Calculated properties

Within r2SCAN+rVV10, monoclinic PuS$_2$Cl$_2$ [C2/m] is found to have a shortest S–S distance of 2.04 Å and a shortest Pu–Cl distance of 2.70 Å.